First-principles data

Crystal, Space group, Case, Method, Result
C16H21AlClN, P-1, -, r2SCAN+rVV10, average Bader volume of N 11.1 Å3; average Bader volume of H 6.5 Å3; average Bader volume of Al 4.9 Å3; average Bader volume of C 11.3 Å3; average Bader volume of Cl 34.1 Å3
cubic perovskite TlCdF3, -, -, r2SCAN meta-GGA, E_f -2.3 eV per atom
Y-Ni-Ga compound YNiGa, Pnma, -, r2SCAN+rVV10, modulus of elasticity in shear 32 GPa; elastic modulus 86 GPa
Rb2PtCl4, P4/mmm, -, r2SCAN+rVV10, volume 31 Å3/atom
BaLa2Zn, P4/mmm, -, r2SCAN meta-GGA, theoretical density 5.24 g/cm3
Cs3NbF6, P-1, -, r2SCAN meta-GGA, width of the fully spin-polarized energy window below the VBM 5.65 eV; onset of opposite-spin states above the bottom of the conduction band 0.68 eV
SrCaMgSbAs, Cmc2_1, "Er_Ca center, in the growth that favours it most", r2SCAN+rVV10 with HSE06 band edges, "formation energy (charge +1, Fermi level at VBM) -0.28 eV; formation energy (charge 0, Fermi level at VBM) 1.26 eV"
Ta-Nb-Pt compound Ta2NbPt8, C2/m, -, r2SCAN meta-GGA, E_f -0.7 eV per atom